{"formula": "γ-Ni31Si12", "xc": "GGA-PBEsol", "conventional cell volume (Z = 1) [Å³]": 456.2}
{"formula": "Rb2LiAlH6", "sg": "#225", "xc": "LAK", "conventional cell volume [Å³]": 532.4, "number of formula units Z": 4}
{"formula": "Ag3Ga", "sg": "#164", "xc": "GGA-PBEsol", "conventional cell volume [Å³]": 66.17, "number of formula units Z": 1, "volume per atom [Å³]": 16.54}
{"formula": "InBiSe2Te", "sg": "Cm", "xc": "rVV10", "conventional cell volume [Å³]": 303.8, "number of atoms in the cell": 10}
{"formula": "Na2ZrF6", "sg": "P-31m", "xc": "PET-MAD-S 1.6 (machine-learned potential)", "conventional cell volume [Å³]": 123.9, "number of formula units Z": 1}
{"formula": "vacancy-ordered double perovskite Cs2SnBr6", "xc": "r2SCAN+D3", "conventional cell volume (36 atoms) [Å³]": 1274, "volume per atom [Å³]": 35.38}
{"formula": "Mo8Ru", "sg": "#139", "xc": "PET-OMAD-S (machine-learned potential)", "conventional cell volume [Å³]": 272.8, "number of atoms in the cell": 18, "volume per atom [Å³]": 15.16}
{"formula": "CaPtZnAl2", "sg": "#107", "xc": "HSE", "conventional cell volume [Å³]": 194.6, "number of atoms in the cell": 10}
{"formula": "Au4SbAs", "sg": "#99", "xc": "GGA-PBE", "conventional cell volume [Å³]": 124.5, "number of formula units Z": 1, "volume per atom [Å³]": 20.74}
{"formula": "PdBi", "sg": "P-43m", "xc": "r²SCAN", "conventional cell volume (Z = 4) [Å³]": 178.2, "volume per atom [Å³]": 22.28}
{"formula": "LaNiAl", "sg": "#187", "xc": "r²SCAN", "conventional cell volume [Å³]": 66.08, "number of atoms in the cell": 3}
{"formula": "ordered Mg0.5Hg0.5Se", "sg": "#186", "xc": "DFT-LDA", "conventional cell volume (8 atoms) [Å³]": 216.2}
{"formula": "ordered Al0.8Ga0.2N", "sg": "#160", "xc": "DFT-LDA", "conventional cell volume (hexagonal axes) [Å³]": 312.7, "number of atoms in the cell": 30}
{"formula": "Al4NPAs2", "sg": "#115", "xc": "r²SCAN", "conventional cell volume (8 atoms) [Å³]": 147.1}
{"formula": "zinc-blende AlP", "sg": "F-43m", "xc": "MACE-MPA-0 (machine-learned potential)", "conventional cell volume (8 atoms) [Å³]": 165.4, "volume per atom [Å³]": 20.68}
{"formula": "Hg2BrI", "sg": "P42cm", "xc": "HSE06+D3(BJ)", "conventional cell volume [Å³]": 253.6, "number of atoms in the cell": 8, "volume per atom [Å³]": 31.70}